GaAl2P2As in P3m1, [11-20] axis strained uniaxially by +2%; ωB97X; theoretical minimum direct energy gap: 6.881 eV
orthorhombic scandium digermanide (010) on orthorhombic zinc orthostannate (001) [spinel (100)]; r2SCAN+rVV10 (remark: this method failed a lab check: work of separation); W_sep: 2.35 J m⁻²
ordered Ga0.5Al0.5N in Pmc2_1, native N interstitial (N_i); r2SCAN with HSE06 band edges (remark: further charges may be stable); transition level ε(+3/+2) measured down from the CBM: 4.19 eV; transition level ε(+2/+1) measured down from the CBM: 3.95 eV; transition level ε(+1/0) measured from the VBM: 2.31 eV; transition level ε(+1/0) measured down from the CBM: 2.07 eV
In0.25Ga0.75As0.3125P0.6875–InxAl1−xP (x = 0.125) heterointerface, strained to GaAs (001); HSE06 with spin–orbit coupling; barrier height for electrons going from In0.25Ga0.75As0.3125P0.6875 to In0.125Al0.875P: -0.325 eV; barrier height for holes going from In0.25Ga0.75As0.3125P0.6875 to In0.125Al0.875P: 0.566 eV; theoretical bandgap of In0.25Ga0.75As0.3125P0.6875: 1.71 eV; theoretical bandgap of In0.125Al0.875P: 1.95 eV
Ti2CoSi2 (titanium cobalt silicide) in C2/m; r2SCAN; logarithmic volume derivative of the magnetic moment: 4.33; bulk modulus (K): 166 GPa
Rb3ZrF7 in Cm; r2SCAN; E_above_hull: 0.0 meV/atom; cohesive energy: 4.82 eV atom⁻¹; ρ: 3.64 g cm⁻³
amorphous In57Hf25Zn18 oxide; r2SCAN+rVV10 (remark: a learned potential made the glass; this method failed its lab check; its conductivities tend to be low); harmonic (Allen-Feldman) thermal conductivity at 100 K: 0.428 W/(m K); harmonic (Allen-Feldman) thermal conductivity at 150 K: 0.567 W/(m K); harmonic (Allen-Feldman) thermal conductivity at 200 K: 0.666 W/(m K); harmonic (Allen-Feldman) thermal conductivity at 250 K: 0.735 W/(m K); harmonic (Allen-Feldman) thermal conductivity at 400 K: 0.841 W/(m K); harmonic (Allen-Feldman) thermal conductivity at 500 K: 0.872 W/(m K)
Sr-Ni-Sn compound SrNiSn2 in Pnma; r2SCAN; mean ε2 over 800–2500 nm (interband only, no Drude term): 34